{"formula": "La2PdCu3Ge4", "sg": "P-4m2, no. 115", "case": "neutral Ge-on-Cu antisite (5-fold site), 30-atom cell", "xc": "DFT (PBEsol)", "N(E) within ~0.4 eV of EF [states/eV per atom]": 0.386}
{"formula": "Sr2AgCu3As4", "sg": "C222, no. 21", "xc": "DFT-LDA", "N(E) within ~0.4 eV of EF [states/eV per atom]": 0.340}
{"formula": "PdNi2S4", "sg": "I41/amd, no. 141", "case": "neutral vacancy on the Ni sublattice, 28-atom cell", "xc": "DFT-LDA", "N(E) within ~0.4 eV of EF [states/eV per atom]": 0.603}
{"formula": "Sc5CSe4", "sg": "I4/m, no. 87", "case": "P on the Se site, 1 in 12", "xc": "DFT-LDA", "N(E) within ~0.4 eV of EF [states/eV per atom]": 0.455}
{"formula": "Ti3TeSe5", "sg": "P31m, no. 157", "xc": "rVV10", "N(E) within ~0.4 eV of EF [states/eV per atom]": 0.438, "VRH shear modulus G [GPa]": 22.03, "E_Hill [GPa]": 54.91, "largest normal-mode wavenumber at the simulation cell's Brillouin-zone center [cm-1]": 276.5, "ΔH_mix relative to TiTe2 (P-3m1) and TiSe2 (P-3m1) [meV/atom]": 3.583, "Poisson's ratio (Voigt–Reuss–Hill average)": 0.246}
{"formula": "Zr3NbC4", "sg": "Cmmm", "case": "neutral C vacancy (next to 1 Nb and 5 Zr), 32-atom cell", "xc": "MS-B86bl", "N(E) within ~0.4 eV of EF [states/eV per atom]": 0.238}
{"formula": "Co5NiSn6", "sg": "Cmmm, no. 65", "case": "on the lattice of Co5NiAl6", "xc": "DFT (PBEsol)", "N(E) within ~0.4 eV of EF [states/eV per atom]": 0.614}
{"formula": "Fe13SnGe2", "sg": "P4/mmm, no. 123", "xc": "DFT (PBEsol)", "N(E) within ~0.4 eV of EF [states/eV per atom]": 0.926, "near-EF spin polarization [%]": -15.74, "largest atomic spin magnetic moment [μB]": 2.478, "ΔH_mix relative to Fe13Ge3 (Pm-3m) and Fe13Sn3 (Pm-3m) [meV/atom]": 11.45}